Computed values

Within DFT-r2SCAN, hexagonal Al3C4 (space group P6_3/mmc) is found to have a volume of the conventional unit cell of 157.9 Å³ and a number of atoms in the cell of 14.
rhombohedral CuAlSSe (space group R3m) was studied in DFT-r2SCAN, where its unit cell volume (hexagonal axes) equals 242.6 Å³, its number of formula units Z equals 3 and its volume per atom equals 20.21 Å³.
Within r²SCAN+D3(BJ), monoclinic AlSeF (space group C2/m) is found to have a unit cell volume of 227.5 Å³, a number of formula units Z of 4 and a volume per atom of 18.95 Å³.
orthorhombic In2AlAs3 (space group Cmcm) was studied in DFT-r2SCAN, where its cell volume (Z = 4) equals 516.7 Å³.
Within SevenNet-0+D3(BJ) (machine-learned potential), LuHfSbO6 (space group P312) is found to have a unit cell volume (9 atoms) of 115.0 Å³.
trigonal Te (space group P3_121) was studied in PET-MAD-S 1.6 (machine-learned potential) (remark: doubtful: it relaxed to a cell whose proportions differ from the given one's by over 8%), where its unit cell volume (3 atoms) equals 109.6 Å³ and its volume per atom equals 36.52 Å³.
Within vdW-DF-C09, Au2ZnGeTe2Se2 (space group P1) is found to have a unit-cell volume of 204.1 Å³, a number of formula units Z of 1 and a volume per atom of 25.52 Å³.
Within r²SCAN+SOC, monoclinic IrRhPt4Al8 (space group P2/m) is found to have a volume of the unit cell (14 atoms) of 211.1 Å³.
hexagonal Nb3VSe6 (space group P6_322) was studied in PET-OMat-S (machine-learned potential), where its unit-cell volume (20 atoms) equals 408.8 Å³.
Within BEEF-vdW, TaNb2Ni2Al7 (space group Cm) is found to have a volume of the conventional unit cell of 367.5 Å³ and a number of atoms in the cell of 24.
LaGd3Y4Bi4 (space group C2/m) was studied in SevenNet-0 (machine-learned potential), where its unit cell volume equals 734.0 Å³ and its number of formula units Z equals 2.
tetragonal HoBi(AsO4)2 (space group I-4m2) was studied in DFT-r2SCAN, where its cell volume V equals 325.2 Å³, its number of atoms in the cell equals 24 and its volume per atom equals 13.55 Å³.
Within AM05, monoclinic AgHgBi2As2 (space group Pm) is found to have a unit-cell volume of 146.1 Å³ and a number of formula units Z of 1.
Within r²SCAN+rVV10, rhombohedral AgLuS2 (space group R3m) is found to have a cell volume V (hexagonal axes) of 266.5 Å³ and a number of atoms in the cell of 12.
Within DFT-PBE, CsScMoWO8 (space group P3m1) is found to have a volume of the conventional unit cell (12 atoms) of 253.1 Å³.
Within DFT-r2SCAN, monoclinic Na2Be(N3)N (space group P2_1/c) is found to have a unit cell volume of 387.2 Å³ and a number of atoms in the cell of 28.
monoclinic TiMo2Te4 (space group C2/m) was studied in r²SCAN+rVV10, where its volume of the unit cell (Z = 2) equals 330.7 Å³ and its volume per atom equals 23.62 Å³.
monoclinic BiPd (space group P2_1/c) was studied in DFT-r2SCAN, where its cell volume (Z = 8) equals 343.8 Å³.
rhombohedral Cd3SnSeTe3 (space group R3m) was studied in DFT (LDA), where its unit cell volume (hexagonal axes) equals 630.0 Å³ and its number of formula units Z equals 3.
Within DFT-PBEsol, orthorhombic LuIrAl2 (space group Cmcm) is found to have a cell volume (Z = 4) of 286.8 Å³ and a volume per atom of 17.93 Å³.
Within DFT-PBEsol, scheelite-type CaMoO4 (space group I4_1/a) is found to have a volume of the conventional unit cell (24 atoms) of 306.9 Å³.
Cs2LiSb (space group F-43m) was studied in DFT-HSE06, where its unit-cell volume equals 622.4 Å³ and its number of atoms in the cell equals 16.
Ba3CaU2O9 (space group P-3m1) was studied in r²SCAN+U, where its unit cell volume equals 252.4 Å³ and its number of formula units Z equals 1.
Within DFT-r2SCAN, tetragonal Hf2MoSi2 (space group P4/mbm) is found to have a unit-cell volume (10 atoms) of 165.6 Å³ and a volume per atom of 16.56 Å³.